Computed values

Formula  Symmetry  Theory  Result
C12H12Cl2N4O4Pd  Cc, monoclinic  r²SCAN+rVV10  cell volume (Z = 4) 1516 Å³
SnVTi6  Amm2, orthorhombic  r²SCAN  cell volume 281.9 Å³; number of formula units Z 2; volume per atom 17.62 Å³
ordered TiPtGe0.5Sn0.5  R3m, rhombohedral  r²SCAN+D3(BJ)-ATM  cell volume (hexagonal axes) 333.0 Å³; number of atoms in the cell 18
SiGe  P3m1  r²SCAN  cell volume 170.4 Å³; number of formula units Z 4
Cu3Au-type Pt3Sc  -  PBEsol  cell volume (Z = 1) 61.75 Å³
Pt4Rh4Nb  I4/mmm, tetragonal  r²SCAN  cell volume 265.3 Å³; number of atoms in the cell 18
NbTaP4  P1, triclinic  HISS  cell volume 93.63 Å³; number of formula units Z 1; volume per atom 15.61 Å³
VCsF3  R-3m, rhombohedral  r²SCAN+U  cell volume (hexagonal axes, 75 atoms) 1238 Å³
Ag2Ga2Se3Te  C2  PBEsol  cell volume 409.5 Å³; number of formula units Z 2
Cu3Ba4O7  Cmmm, orthorhombic  r²SCAN+U  cell volume (Z = 2) 467.3 Å³
H8As2ClF  F-43m, cubic  PBEsol  cell volume 534.3 Å³; number of formula units Z 4
MgPt5  Cmmm  HSE06  cell volume 180.7 Å³; number of atoms in the cell 12; volume per atom 15.06 Å³